At the r2SCAN+rVV10 level, tetragonal WSi2(101) on tetragonal ZnGeP2(110) (remark: this method failed a lab check: work of separation) shows a work of separation of 1.87 J/m². At the DFT (r2SCAN) level, Ca6Rh2N (P2_1/c) shows a field gradient Vzz (Rh) of 3.25 ×10²¹ V/m², a field gradient's asymmetry (Rh) of 0.53, a field gradient Vzz (N) of 0.80 ×10²¹ V/m², a field gradient's asymmetry (N) of 0.62, a quadrupole coupling size (N) of 0.395 MHz and a highest NQR line (N) of 0.357 MHz. At the rVV10 level, SnMoS4 (Cm) (+1.5% biaxial strain in the (100) plane) shows a lattice constant a of 11.67 Å, a lattice constant b of 3.494 Å, a lattice constant c of 6.519 Å, a density of 4.346 g/cm³, a mean distance to the nearest neighbour of 2.470 Å and a shortest distance from Mo to its first shell of neighbours of 2.364 Å. At the DFT (r2SCAN) level, Ca(BF4)3 (P63/m) shows a mean phonon frequency (Ca) of 174 cm-1, a mean phonon frequency (B) of 761 cm-1 and a mean phonon frequency (F) of 330 cm-1.